Simulation summary

Task: estimate the r²SCAN shifted to the HSE06 gap result for CsRb(BF4)2 (R-3m).
Answer: optical absorption edge at 1 μm⁻¹ (direct transitions only) 10.80 eV, computed E_onset − Eg 0.70 eV, optical absorption edge at 10 μm⁻¹ (direct transitions only) 11.34 eV, direct absorption coefficient at 589 nm 0.00 per μm and η_max of an ideal 0.5 μm thick solar cell (direct transitions only) 0.0 %

Task: estimate the r²SCAN+rVV10 shifted to the HSE06 gap result for C8H12N6O3 (P-1).
Answer: optical absorption edge at 1 μm⁻¹ (direct transitions only) 4.37 eV, computed E_onset − Eg 0.07 eV, optical absorption edge at 10 μm⁻¹ (direct transitions only) 4.44 eV, direct absorption coefficient at 589 nm 0.00 per μm and η_max of an ideal 0.5 μm thick solar cell (direct transitions only) 0.0 %

Task: estimate the r²SCAN+rVV10 shifted to the HSE06 gap result for C22H8F14N2O4 (P-1).
Answer: optical absorption edge at 1 μm⁻¹ (direct transitions only) 2.95 eV, computed E_onset − Eg 0.18 eV, optical absorption edge at 10 μm⁻¹ (direct transitions only) 2.95 eV, direct absorption coefficient at 589 nm 0.00 per μm and η_max of an ideal 0.5 μm thick solar cell (direct transitions only) 4.7 %

Q: What does r²SCAN+rVV10 shifted to the HSE06 gap give for KCaCl3 (Cmcm)?
A: The optical absorption edge at 1 μm⁻¹ (direct transitions only) is 7.10 eV, the computed E_onset − Eg is 0.23 eV, the optical absorption edge at 10 μm⁻¹ (direct transitions only) is 7.65 eV, the direct absorption coefficient at 589 nm is 0.00 per μm and the η_max of an ideal 0.5 μm thick solar cell (direct transitions only) is 0.0 %.

Q: What does r²SCAN+rVV10 shifted to the HSE06 gap give for RbPH (P1)?
A: The optical absorption edge at 1 μm⁻¹ (direct transitions only) is 2.84 eV, the computed E_onset − Eg is 0.19 eV, the optical absorption edge at 10 μm⁻¹ (direct transitions only) is 3.57 eV, the direct absorption coefficient at 589 nm is 0.00 per μm and the η_max of an ideal 0.5 μm thick solar cell (direct transitions only) is 5.8 %.